Simulation summary

According to DFT (PBEsol), CaLiSeF (P4/nmm) has a calculated minimum direct band gap of 3.005 eV.
At the r2SCAN+rVV10 with HSE06 band edges level, I_Te in wurtzite MgTe (optimal growth conditions for forming the defect) (remark: further charges may be stable) shows a formation energy for E_F in the middle of the band gap of 0.17 eV.
At the r2SCAN meta-GGA level, Ti4BiSb (I4mm) shows a bulk elastic modulus of 92 GPa.
At the HSE06 hybrid DFT level, TlZrF5 (P21/c) shows a calculated E_gap of 5.87 eV.
According to r2SCAN+rVV10 with HSE06 band edges, cubic Ti2C(110)/rhombohedral RbLuSe2(10-14) (remark: this method failed a lab check: a barrier's change between two metals on one substrate) has a Schottky barrier to the conduction band of 0.92 eV and a Schottky barrier to the valence band of 1.73 eV.
At the HSE06 hybrid DFT level, F_O in orthorhombic Sc2Mo3O12 (8d site (0.17, 0.36, 0.2)) shows a (0/+1) thermodynamic transition level above the valence band edge of 4.01 eV and a (0/+1) thermodynamic transition level below the conduction band edge of 1.13 eV.
At the r2SCAN+U level, MgMn2(PO4)2 (P-1) shows a V_zz at the Mg nucleus of -2.67 ×10²¹ V/m², a quadrupole asymmetry parameter for magnesium of 0.94, an absolute value of the nuclear quadrupole coupling constant of magnesium of 12.8 MHz, a highest ν_NQR(Mg) of 3.43 MHz, a V_zz at the Mn nucleus of 5.88 ×10²¹ V/m² and a quadrupole asymmetry parameter for manganese of 0.38.
At the r2SCAN+U+rVV10 level, Fr4FeSbCl12 (P4/mmm) shows a magnetic moment per atom of 0.00 Bohr magnetons per atom.
At the optB86b-vdW level, NbF4 (I4/mmm) shows a volume per atom of 13.2 Å³/atom.
According to r2SCAN meta-GGA, Zr5BSb3 (P6_3/mcm) has an occupation n_5p per Sb atom of 3.5 and a centroid of the occupied Sb 5p PDOS (E_F = 0) of -3.98 eV.
According to r2SCAN meta-GGA, Cr3Rh4Ga (I4/mmm) has a heat of formation of -0.29 eV per atom.
According to r2SCAN+SOC, the (110) facet of HfAgCuIn (F-43m) (11.5 Å thick layer) has a work function Φ of 4.54 eV.
At the r2SCAN meta-GGA level, ZrTaFeRu (P4mm) shows an absolute value of the nuclear quadrupole coupling constant of tantalum of 85.0 MHz, a highest ν_NQR(Ta) of 18.2 MHz, a V_zz at the Fe nucleus of 1.56 ×10²¹ V/m², a quadrupole asymmetry parameter for iron of 0.00, a V_zz at the Ru nucleus of 0.62 ×10²¹ V/m² and a quadrupole asymmetry parameter for ruthenium of 0.00.
At the r2SCAN meta-GGA level, AgCuHgSnS4 (I-4) (at T = 300 K) shows a lattice thermal conductivity along the a axis of 1.1 W/(m K), a b-direction phonon thermal conductivity k_ph of 1.1 W/(m K) and a c-axis lattice thermal conductivity of 0.86 W/(m K).
According to r2SCAN meta-GGA, Ru4ZnAl5 (P4/mmm) has a resistivity–mean free path product along the worst axis of 24.6 ×10⁻¹⁶ Ω m².
According to r2SCAN+rVV10 with HSE06 band edges, Fddd TiGe2(010) on R-3c Ga2O3(0001) (remark: this method failed a lab check: a barrier's change between two metals on one substrate) has a Schottky barrier to the conduction band of 0.99 eV and a Schottky barrier to the valence band of 3.65 eV.
According to PBEsol+U, Ca2Cu4Se3S (Cm) (remark: doubtful: it includes the strain energy of another functional's geometry) has a formation energy referenced to the P-3m1 phases of CaCu2S2 and CaCu2Se2 of 5.197 meV/atom.
According to r2SCAN+D4, Hf2N3H2 (R-3m) has a bulk elastic modulus of 91 GPa.
According to DFT (PBEsol), Pt2GeSi (P4/nmm) has a density of states within about 0.2 eV of the Fermi energy of 0.178 states/eV per atom.
According to r2SCAN meta-GGA, LiAlB2O5 (C2/c) has an elastic stiffness constant C44 of 24.6 GPa, an elastic stiffness constant C55 of 19.1 GPa, an elastic stiffness constant C66 of 50.0 GPa, an elastic stiffness constant C15 of 4.2 GPa, an elastic stiffness constant C25 of 5.2 GPa and an elastic stiffness constant C35 of 3.2 GPa.
According to r2SCAN meta-GGA, Ta3Ga (I-4) has a resistivity–mean free path product along the worst axis of 31.2 ×10⁻¹⁶ Ω m².
At the r2SCAN meta-GGA level, Fr6Be8O11 (P-1) shows a volume per atom of 17.3 Å³/atom.
According to r2SCAN+rVV10, rhombohedral GeSb2Te4(0001)/tetragonal Ba2HfS4(101) has a work of separation W_sep of 0.291 J m⁻², a minimum interfacial distance of 2.97 Å and an interface dipole of 0.397 eV.
According to r2SCAN with spin–orbit coupling, Cu2HgSnSeS3 (Cm) (remark: The undoped crystal's own electrons and holes change the coefficient by 10 μV/K or more up to 10¹⁹ per cm³ at 300 K, up to 10²⁰ at 600 K and up to 10²⁰ at 900 K, and the second set's often at heavier doping and lower temperature too. Those values, of which some even have their sign reversed, hang on the gap, and on giving electrons and holes the same relaxation time. r2SCAN usually makes a gap too narrow. HSE06 gives these bands a gap of 0.62 eV) has a thermoelectric power of the undoped crystal along its least conducting principal axis at 300 K of -56 uV/K, a thermoelectric power of the undoped crystal along its least conducting principal axis at 600 K of -35 uV/K and a thermoelectric power of the undoped crystal along its least conducting principal axis at 900 K of -47 uV/K.